DFT results

monoclinic Cu2Ta4O11 (P21/c) was studied in r²SCAN, where its B0 equals 194 GPa.